Computed values

formula	space group	system	theory	remark	computed E_gap [eV]	experiment
Pd₆SnZr	P4/mmm	-	hybrid DFT (HSE06)	-	0.00	-
PrCuSn2	Cmcm	-	DFT (r2SCAN)	4f levels left out	0.00	-
RbCoRuCl6	C2	-	hybrid DFT (HSE06)	-	2.11	-
C₁₁H₁₆Cl₂HgN₄	P1̄	-	hybrid DFT (HSE06)	-	4.74	-
Mg₅SSeTe₃	R3m	+2.4% uniaxial deformation along [11̄00]	DFT (r2SCAN)	-	2.20	-
CrRbS₃V	P2₁/m	-	hybrid DFT (HSE06)	-	0.23	-
In5P2Bi3	I-4m2	-	HISS	-	0.00	-
α-Li₄O₈P₂Zn	-	-	DFT (r2SCAN)	-	5.53	-
rhombohedral In₂O₃	-	-	DFT (r2SCAN)	-	1.80	optical gap 3.7 eV (corundum (α))
AmCs₂I₆In	Fm3̄m	-	hybrid DFT (HSE06)	-	0.00	-
Y2GeI2	R-3m	-	hybrid DFT (HSE06)	-	0.57	-
SrPb5S6	C2/m	-	DFT-PBEsol	-	0.87	-
CoIrNbRu	Pmmm	ε_biax = +0.8% in the (001) plane	hybrid DFT (HSE06)	-	0.00	-
Na₈OSe₃	Pm3̄m	-	DFT (LDA)	-	1.50	-
Ag₃Cu₃Sn₂	R3m	-	TPSS	-	0.00	-
(100)-oriented HfN₂Ti₂ surface	Immm	9.3 Å thick film	DFT (LDA)	-	0.00	-
LiF	P63/mmc	-	hybrid DFT (HSE06)	-	11.53	LiF (Fm-3m): band gap 13.6 eV (direct)
FeGaMnV	P4₂22	-	DFT (r2SCAN)	doubtful: the cell isn't fully relaxed	0.00	-
BCLi	P6₃/mmc	-	HSE06@PBE	-	1.58	-
LaRhPdAs2	P4/nmm	-	DFT (r2SCAN)	-	0.00	-
LuNaTe₂	P6₃/mmc	-	hybrid DFT (HSE06)	-	1.90	-
B₇Ca₉F₂Li₅O₂₁	P1	-	hybrid DFT (HSE06)	-	6.02	-
BrFr₄I₅K₂	C2/m	-	DFT (r2SCAN)	-	4.10	-
Ir₂Ni₃Sr	Cmcm	-	DFT (r2SCAN)	-	0.00	-